Simulation summary

| crystal | space group | system | method | remark | E_form (EF at midgap) [eV] |
|---|---|---|---|---|---|
| RhS3Sb | #62 | Co_Rh center, in the growth regime where the defect forms most readily | r2SCAN with HSE06 band edges | - | 0.14 |
| potassium aluminum phosphide K3AlP2 | #2 | Al_i center, in the growth regime where the defect forms most readily | r2SCAN+rVV10 with HSE06 band edges | - | 1.75 |
| O21S6Sb2 | #2 | Va_O center, Wyckoff position 2i (0.38, 0.09, 0.09), at the chemical potential limit that most favours the defect | r2SCAN+rVV10 with HSE06 band edges | further charges may be stable | 0.84 |
| zinc-blende GeSi | - | O_i center, in the growth regime where the defect forms most readily | r2SCAN with HSE06 band edges | further charges may be stable | 2.30 |
| cubic Hf3N4 | I-43d | P on N's site, in equilibrium with the phases into which the crystal would decompose | r2SCAN with HSE06 band edges | - | 6.09 |
| InMg2N4Sb | #31 | Va_N center, 4b site (0.24, 0.83, 0.12), in equilibrium with the compound's decomposition products | r2SCAN with HSE06 band edges | further charges may be stable | 0.67 |
| mercury beryllium selenide HgBeSe2 | #122 | Li_Be center, in the growth regime where the defect forms most readily | r2SCAN with HSE06 band edges | further charges may be stable | 0.18 |
| silver cadmium aluminum telluride AgCdAlTe3 | #8 | Mg_Al center, in the growth regime where the defect forms most readily | r2SCAN+rVV10 with HSE06 band edges | further charges may be stable | -0.08 |
| SrB2S4 | P21/c | Cl on S's site, site 4e at 0.27 0.01 0.86, in the growth that favours it most | r2SCAN with HSE06 band edges | further charges may be stable | 1.51 |
| tetragonal BaTiO3 | P4mm | La on Ti's site, in the growth that favours it most | r2SCAN with HSE06 band edges | further charges may be stable; By its imaginary polar vibration the perfect crystal would distort at 0 K, and these numbers are for the undistorted form | 1.41 |
| mercury beryllium sulfide HgBeS2 | #122 | Va_Be center, in the growth regime where the defect forms most readily | r2SCAN with HSE06 band edges | further charges may be stable | 1.21 |
| La4O7Se3Si2 | #141 | Se_Si center, in the growth regime where the defect forms most readily | r2SCAN with HSE06 band edges | - | 4.25 |
| Bi3O7Sb | #2 | N_O center, Wyckoff position 2i (0.09, 0.93, 0.27), at the chemical potential limit that most favours the defect | r2SCAN with HSE06 band edges | - | 2.42 |
| Ag2InAlO4 | P-3m1 | Sr on Ag's site, in equilibrium with the phases into which the crystal would decompose | r2SCAN with HSE06 band edges | - | 2.20 |
| Y4N2S3 | Pnnm | P on S's site, site 4g at 0.3 0.8 0, in the growth that favours it most | r2SCAN with HSE06 band edges | - | 1.46 |
| strontium lanthanum oxide SrLa2O4 | #227 | Cr_La center, in the growth regime where the defect forms most readily | r2SCAN with HSE06 band edges | - | 2.24 |
| mercury cadmium telluride HgCd3Te4 | #121 | Te_Hg center, in the growth regime where the defect forms most readily | r2SCAN+rVV10 with HSE06 band edges | further charges may be stable | 1.44 |
| RbOH·H2O | #36 | H_i center, in the growth regime where the defect forms most readily | r2SCAN with HSE06 band edges | - | 0.48 |
| perovskite BiO3Sr | - | Va_Sr center, μi fixed by the host's decomposition phases | r2SCAN with HSE06 band edges | further charges may be stable | 1.83 |
| Ag2Al2Te3S | C2 | Ag vacancy, in the growth that favours it most | r2SCAN+rVV10 with HSE06 band edges | - | -0.06 |
| silver gold oxide AgAuO2 | #14 | H_i center, μi fixed by the host's decomposition phases | r2SCAN with HSE06 band edges | - | 0.96 |
| AlCdSSb | #160 | Pm_Cd center, in the growth regime where the defect forms most readily | r2SCAN+rVV10 with HSE06 band edges | - | 1.32 |
| wurtzite-stannite Cu2CdGeS4 | Pmn21 | Al on Ge's site, in the growth that favours it most | r2SCAN with HSE06 band edges | - | 0.28 |
| beta-LaS2 | - | Va_S center, growth environment most conducive to this defect, lattice site 4c (0.39, 0.25, 0.14) | r2SCAN with HSE06 band edges | - | 0.74 |